Calculated properties

hybrid DFT (HSE06) run on SnAg2MgSSe3 (Cm) finished: volume = 27 Å3/atom